DFT-LDA run on TaSeS (space group P3m1) finished: cell volume = 57.42 Å³, number of atoms in the cell = 3
DFT (PBEsol) run on IrSn2 (space group Fm-3m) finished: cell volume = 255.6 Å³, number of atoms in the cell = 12
r2SCAN+U run on Tl7Fe2F11 (space group Imm2) finished: cell volume (40 atoms) = 738.0 Å³, volume per atom = 18.45 Å³
DFT (PBEsol) run on PbSrZr2O6 (space group P4/mmm) finished: cell volume = 141.2 Å³, number of formula units Z = 1
HISS+SOC run on Ca3CdF8 (space group Pm-3m) finished: cell volume = 160.4 Å³, number of formula units Z = 1
PET-OMat-S (machine-learned potential) run on Hg2ZnTe3 (space group C2) finished: cell volume = 381.2 Å³, number of atoms in the cell = 12, volume per atom = 31.77 Å³
DFT (PBE) run on Zn3CTe (space group P3m1) finished: cell volume (Z = 1) = 86.23 Å³
DFT (r2SCAN) run on ordered Zr0.5Ti0.5SnS4 (space group C2/m) finished: cell volume (24 atoms) = 550.3 Å³
DFT (PBEsol) run on CdZnS2 (space group P3m1) finished: cell volume = 175.7 Å³, number of formula units Z = 2, volume per atom = 21.96 Å³
r2SCAN+U run on Mg14NiAlO16 (space group Pmmm) finished: cell volume = 296.6 Å³, number of atoms in the cell = 32
r2SCAN+rVV10 run on K2PmSmTe4 (space group P2/m) finished: cell volume (Z = 1) = 289.8 Å³
optB88-vdW run on ZrTe3 (space group P21/m) finished: cell volume = 239.9 Å³, number of formula units Z = 2, volume per atom = 29.99 Å³